First-principles data

Q: What does r²SCAN give for monoclinic PbOsP<sub>2</sub>O<sub>8</sub> (C2/m, No. 12)?
A: The E_above_hull is 17 meV atom⁻¹, the E<sub>coh</sub> is 5.26 eV atom⁻¹, the volumetric mass density is 6.17 g/cm^3 and the energy of formation including the spin-orbit interaction is -1.862 eV atom⁻¹.

Task: estimate the r2SCAN+rVV10 result for cubic CaTe<sub>2</sub> (Pa-3, No. 205).
Answer: E_above_hull 86 meV atom⁻¹, E<sub>coh</sub> 3.61 eV atom⁻¹, volumetric mass density 4.61 g/cm^3 and energy of formation including the spin-orbit interaction -1.192 eV atom⁻¹

Q: What does r2SCAN+U give for orthorhombic Cr<sub>2</sub>ScYO<sub>8</sub> (F222, No. 22)?
A: The E_above_hull is 64 meV atom⁻¹ and the volumetric mass density is 4.09 g/cm^3.

Q: What does r2SCAN+rVV10 give for trigonal Zn<sub>2</sub>KCsSb<sub>2</sub> (P-3m1, No. 164)?
A: The E_above_hull is 0.0 meV atom⁻¹, the E<sub>coh</sub> is 2.28 eV atom⁻¹, the volumetric mass density is 4.58 g/cm^3 and the energy of formation including the spin-orbit interaction is -0.503 eV atom⁻¹.

Q: What does r2SCAN+rVV10 give for Cd2SbP2I (C2/c)?
A: The E_above_hull is 14 meV atom⁻¹, the E<sub>coh</sub> is 2.61 eV atom⁻¹, the volumetric mass density is 5.48 g/cm^3 and the energy of formation including the spin-orbit interaction is -0.271 eV atom⁻¹.

Q: What does r2SCAN+U give for MgFeNpO6 (P-31c)?
A: The E_above_hull is 176 meV atom⁻¹ and the volumetric mass density is 6.66 g/cm^3.

Task: estimate the r2SCAN+rVV10 result for monoclinic C<sub>2</sub>H<sub>20</sub>GaNO<sub>14</sub>S<sub>2</sub> (P2<sub>1</sub>, No. 4).
Answer: E_above_hull 52 meV atom⁻¹, E<sub>coh</sub> 3.93 eV atom⁻¹ and volumetric mass density 1.97 g/cm^3

Task: estimate the r²SCAN result for monoclinic Ba<sub>2</sub>GdB<sub>2</sub>O<sub>6</sub>Cl (P2<sub>1</sub>/m, No. 11).
Answer: E_above_hull 0.0 meV atom⁻¹, E<sub>coh</sub> 6.40 eV atom⁻¹ and volumetric mass density 4.96 g/cm^3